First-principles data

HSE06@PBE gives Al₂PAs (P4̄m2) (-1% biaxial strain parallel to (001)) a theoretical E_g (direct) of 2.162 eV.
PBE gives TiSiC2 (P3m1) a theoretical E_g (direct) of 1.063 eV.